Simulation summary

* Pd₃H₂(0001) surface (R3̄c, rhombohedral): r²SCAN (remark: perhaps lowered by a distortion) surface energy 0.76 J/m²
* C₄H₆Mn₂O₆(010) surface (P2₁/c, monoclinic), H₂O-terminated, with O beneath: r2SCAN+U+rVV10 surface energy 0.47 J/m²
* Y₄Si₃H₄Br₄F₁₀(11̄0) surface (P1̄, triclinic): r²SCAN surface energy 0.53 J/m²
* Hf3ZrC2N2 (R3m), (11-20) surface, 8.1 Å film: r²SCAN surface energy 3.34 J/m²
* Cs₂CaI₄(100) surface (I4/mmm, tetragonal), film thickness 9.1 Å: SevenNet-0 (machine-learned potential) surface energy 0.07 J/m²
* MgF₂(111) surface (Pa3̄, cubic): r²SCAN surface energy 0.70 J/m²
* Ni₁₂Ga₇GeAs₄(101̄1) surface (P6̄m2, hexagonal), spin polarisation off: r²SCAN surface energy 1.41 J/m²
* V₃CoNi₂Si₃(001) surface (Pnma, orthorhombic): r²SCAN surface energy 2.71 J/m²
* Ca₂(O₂)F₂(001) surface (C2/m, monoclinic), F-terminated, with Ca beneath: r²SCAN surface energy 0.45 J/m²
* Fe₃Al₂(100) surface (Fdd2, orthorhombic), film thickness 6.4 Å: CHGNet 0.3.0 (machine-learned potential) (remark: doubtful: the cells may differ in a second way, such as a distortion that only some of them made, so their differences needn't come from the stated change) surface energy 1.19 J/m²
* CaSiTeO₆(101̄3) surface (P3̄1c, trigonal): r²SCAN (remark: may be polar) surface energy 1.34 J/m²
* Ti3Mo3B4 (Amm2), (113) surface: r²SCAN surface energy 3.20 J/m²
* Y₄SeS₂(0001) surface (R3̄m, rhombohedral): r²SCAN surface energy 1.04 J/m²
* KSnSb(0001) surface (P6₃mc, hexagonal): r2SCAN+rVV10 surface energy 0.45 J/m²
* LiSbO₃(011) surface (Pnna, orthorhombic): r²SCAN surface energy 1.13 J/m²
* IrIn₂O₆(001) surface (Pnnm, orthorhombic), film thickness 13.1 Å: GGA-PBEsol surface energy 1.33 J/m²
* half-Heusler TaRhSn(100) surface: r²SCAN surface energy 2.31 J/m²
* AgSbTe(100) surface (C2/m, monoclinic): r2SCAN+rVV10 surface energy 0.29 J/m²
* CuInSiTe₄(110) surface (I4̄, tetragonal): r2SCAN+rVV10 surface energy 0.51 J/m²
* HgInPSe(112̄0) surface (R3m, rhombohedral), film thickness 6.3 Å: WC (remark: doubtful: it includes the strain energy of another functional's geometry) surface energy 0.52 J/m²
* δ-MoN (P63mc), (20-21) surface: r²SCAN surface energy 2.43 J/m²
* UCo(110) surface (I2₁3, cubic), U-terminated, with UCo beneath: r²SCAN surface energy 2.02 J/m²
* LaHf₂Ir₂(001) surface (I4/mmm, tetragonal): r²SCAN surface energy 1.42 J/m²
* ordered ZnTe₀.₈Se₀.₂(101̄0) surface (P3m1, trigonal): r2SCAN+rVV10 surface energy 0.39 J/m²
* Cs₄BiSb₃(010) surface (P2₁, monoclinic): r²SCAN (remark: may be polar) surface energy 0.24 J/m²
* CrZn₅(130) surface (Cmmm, orthorhombic): r²SCAN surface energy 1.13 J/m²
* melilite-type Ba₂CoGe₂O₇(100) surface, terminated by half a layer of CoO, with O beneath: r2SCAN+U surface energy 1.09 J/m²
* LiBiSe₂(101̄4) surface (R3̄m, rhombohedral): r2SCAN+rVV10 surface energy 0.40 J/m²
* LiSmS₂(100) surface (I4₁/amd, tetragonal): r²SCAN surface energy 0.50 J/m²
* Sr₂La₂O₅(132̄) surface (C2/c, monoclinic): r²SCAN surface energy 0.80 J/m²
* Ti₂CN(110) surface (P4/mmm, tetragonal), Ti₂CN-terminated, with Ti₂CN beneath: r²SCAN surface energy 1.56 J/m²
* Sc₃Ru₂Sn(100) surface (P4/mmm, tetragonal), terminated by half a layer of Sc, with Ru₂Sn beneath: r²SCAN surface energy 1.64 J/m²